Calculated properties

Cu<sub>2</sub>YMg [P6<sub>3</sub>/mmc]; DFT-r2SCAN; unit cell volume 148.1 Å³; number of atoms in the cell 8; volume per atom 18.51 Å³